DFT results

According to r2SCAN+rVV10, CuS3I (space group P1) has a convex hull distance ΔE_hull of 79 meV per atom, a cohesive energy of the solid of 3.01 eV/atom, a crystal density of 3.71 g/cc and a heat of formation with spin-orbit effects included of -0.045 eV/atom.
As measured, CaF2 (Fm-3m) has a refractive index of 1.434 (average index). As measured, CaF2 (Fm-3m) has a size of the birefringence of 0.0025 (evaporated film, from columnar microstructure, optic axis normal to film). According to B3LYP, fluorite calcium difluoride (remark: of the electrons alone, at long wavelengths) has a refr. index of 1.45 and a birefringence of 0.000.
According to r²SCAN, Ba2As6O11 (space group P1) has an electron effective mass for density of states calculations of 6.8 m_e, an effective density of states at the conduction band edge at 300 K of 4.4e+20 cm^-3, an energy of the next conduction band above the lowest one of 0.22 eV, a hole mass of 5.3 m_e, a hole density-of-states effective mass of 4.9 m_e and a hole effective density of states (Nv) at 300 K of 2.7e+20 cm^-3.
At the r2SCAN+rVV10 level, SiBiTe3 (space group P21/m) shows an average nearest-neighbor distance at the 6-coordinate Si site of 2.941 Å.
At the OFR2 level, TiNi2In (space group Fm-3m) shows a DOS within ~0.2 eV of EF of 0.850 states/eV per atom and a Fermi velocity averaged over the Fermi surface of 2.891 10⁵ m/s.
At the r2SCAN+U shifted to the HSE06 gap level, YCrUO6 (space group P-31c) shows a direct absorption onset at α = 1 μm⁻¹ of 3.48 eV, a calculated offset of the absorption onset above the band gap of 0.21 eV, a direct absorption onset at α = 10 μm⁻¹ of 4.04 eV, a linear absorption coefficient (direct transitions, 589 nm) of 0.00 per μm and an ideal PCE at 0.5 μm absorber thickness (direct transitions only) of 1.1 %.
At the HSE level, a defect pair of an interstitial F atom and Ga replacing Si in zinc-blende Si0.5Ge0.5 (an ordered alloy) (remark: Ga_Si–F_i can rearrange into a lower defect) shows a metastable (1−/2−) defect level above the top of the valence band of 0.27 eV and a metastable (1−/2−) defect level below the bottom of the conduction band of 0.82 eV.
At the r²SCAN level, CaZrSiGeO7 (space group P1) (-1.6% biaxial strain in the (001) plane) shows an energy relative to the unstrained structure of 4.992 meV per atom and a mean in-plane stress σ∥ (positive = tensile) of -3.586 GPa.
According to r2SCAN+rVV10, Rb2PoCl4 (space group I4/mmm) has a basal-plane hole effective mass of 3.6 m_e and an effective mass of holes in the c direction of 2.1 m_e.
At the r²SCAN level, Ag9Ge2O8(NO3) (space group P1) shows a me* (18° from [1−10]) of 0.37 m_e, an electron effective mass along a direction 19° from the reciprocal axis c* of 0.53 m_e and a me* (11° from [110]) of 0.88 m_e.
According to GGA-PBEsol, AgZnAsO4 (space group I-4) has a bulk modulus B0 of 48 GPa.
According to r2SCAN+U, Na2CuMnCl6 (space group P1) has a magnetization of 0.19 T.
In the lab, Tl2Cu(SeO4)2·6H2O (P21/c) shows a density of 3.94 g/cm³ (monoclinic, single crystal). At the r2SCAN+U level, Tl2Cu(SeO4)2·6H2O Tutton's salt shows a convex hull distance ΔE_hull of 0.0 meV per atom, a crystal density of 4.05 g/cc and a heat of formation with spin-orbit effects included of -1.016 eV/atom.
At the PET-OMAD-S (machine-learned potential) level, WRu4NiAl2 (space group R-3m) (-1.2% biaxial strain in the (10-10) plane) shows an energy relative to the unstrained structure of 5.197 meV per atom and a mean in-plane stress σ∥ (positive = tensile) of -5.300 GPa.
According to HSE, La on Bi's site in LaBiO4 (space group C2/c) has a (2+/1+) defect level above the top of the valence band of 1.34 eV and a (2+/1+) defect level below the bottom of the conduction band of 1.11 eV.
At the N12 level, Li3Ag2AuAt6 (space group P31m) shows an atomic volume of 36.8 Å^3/atom.